DFT results

Compound & Space group & Case & Method & Remark & Maximum zone-center phonon frequency (no LO-TO splitting) [cm^-1] \\
\hline
TiVMo2N4 & P3m1 & - & PET-MAD-S 1.6 (machine-learned potential) & without LO-TO splitting & 583 \\
C1 N2 Ti6 & P42/mnm, no. 136 & - & r2SCAN & without LO-TO splitting & 688 \\
MgHgZnCdTe4 & Cm & -3% biaxial strain in the (010) plane & GAM & without LO-TO splitting & 228 \\
Nb5MoCN5 & P3m1 & - & PET-OMat-S (machine-learned potential) & without LO-TO splitting & 676 \\
Cs1 F6 Nb1 & R-3m, no. 166 & - & r2SCAN & without LO-TO splitting & 671 \\
MnP-type PdSi & Pnma & - & HSE06 & without LO-TO splitting & 391 \\
C1 Hf1 N3 Zr3 & P4mm, no. 99 & - & MACE-MPA-0 (machine-learned potential) & without LO-TO splitting & 493 \\
CoPdNi5 & R3m & - & r2SCAN & without LO-TO splitting & 286 \\